Simulation summary

orthorhombic Ta3Mo5 (Fmmm, #69)
functional: GGA-PBEsol
volume of the conventional unit cell (32 atoms): 514.2 Å³

SrTaCu2As3 (P2221)
functional: r²SCAN
volume of the conventional unit cell (14 atoms): 298.6 Å³

monoclinic sodium antimony disulfide
functional: HSE
volume of the conventional unit cell (Z = 4): 394.6 Å³
volume per atom: 24.66 Å³

monoclinic yttrium oxide
functional: GGA-PBEsol
volume of the conventional unit cell (30 atoms): 404.4 Å³

rhombohedral NaBiSSe (R3m, #160)
functional: r²SCAN
volume of the conventional unit cell (hexagonal axes): 303.6 Å³
number of formula units Z: 3
volume per atom: 25.30 Å³

monoclinic AgAlSiS4 (C2, #5)
functional: GGA-PBEsol
volume of the conventional unit cell (Z = 6): 897.5 Å³

monoclinic InGaAl2P4 (Pm, #6)
functional: LAK
volume of the conventional unit cell: 177.7 Å³
number of atoms in the cell: 8

hP16-tungsten triboride (P6_3/mmc, #194)
functional: r²SCAN
volume of the conventional unit cell (Z = 4): 146.4 Å³

Mg2GeZn2O5 (R3m)
functional: HSE
volume of the conventional unit cell (hexagonal axes, 30 atoms): 379.8 Å³

orthorhombic ScB7N8 (Amm2, #38)
functional: vdW-DF2
volume of the conventional unit cell: 333.2 Å³
number of atoms in the cell: 32

scheelite-type calcium molybdate (I4_1/a, #88)
functional: vdW-DF3-opt2
volume of the conventional unit cell (24 atoms): 309.9 Å³

ZnPbP2 (I-42d)
functional: PET-OMat-S+D3(BJ) (machine-learned potential)
volume of the conventional unit cell (16 atoms): 377.4 Å³

hexagonal WSeTe (P-6m2, #187)
functional: rev-vdW-DF2
volume of the conventional unit cell: 137.5 Å³
number of atoms in the cell: 6

TlNiOs2O8 (P-3)
functional: r2SCAN+U
volume of the conventional unit cell: 186.1 Å³
number of formula units Z: 1

KTaAs2 (P-4m2)
functional: r2SCAN+rVV10
volume of the conventional unit cell: 127.4 Å³
number of atoms in the cell: 4

PdNiGeSi (Pmc21)
functional: PET-OMat-S (machine-learned potential)
volume of the conventional unit cell: 114.9 Å³
number of atoms in the cell: 8
volume per atom: 14.37 Å³